DFT results

tetragonal Li2BaGeTe4 (I-42m) by DFT-HSE06 → E_f -1.01 eV/atom
NaSn2VO6 (P21/c) by r²SCAN+U → largest atom-resolved magnetic moment 1.49 μB, magnetisation μ0M 0.00 T, ferromagnetic stabilization energy relative to the lowest competing magnetic order -2 meV per magnetic atom
orthorhombic TaO2Br (Cmcm) by DFT-r2SCAN → r2SCAN gap without SOC 2.04 eV
orthorhombic Ta2Nb3W3 (Immm) by DFT-r2SCAN → CIE L* 79, redness (a*) 1, b* (CIELAB color) 2, chroma in the CIE L*a*b* colour space 2
wolframite-type MgMoO4 (P2/c), Nb-on-Mo substitution by DD-RSH-CAM → acceptor level (0/-) above Ev 2.14 eV, acceptor level (0/-) below Ec 2.91 eV
monoclinic VHgBr4 (C2/m) by TASK (remark: not the ground state) → maximum site-projected spin moment 2.738 μB
hexagonal BaAg2Al (P6_3/mmc) by DFT-r2SCAN → CIE L* 85, redness (a*) -3, b* (CIELAB color) 18, chroma in the CIE L*a*b* colour space 18
orthorhombic ordered Ba0.75Ca0.25 (Immm) by DFT-r2SCAN → elastic modulus c44 3.1 GPa, elastic modulus c55 9.1 GPa, elastic modulus c66 10.9 GPa